First-principles data

AlSiP (R3m); PET-MAD-S 1.6 (machine-learned potential); volume of the unit cell (hexagonal axes, Z = 6) 370.3 Å³; volume per atom 20.57 Å³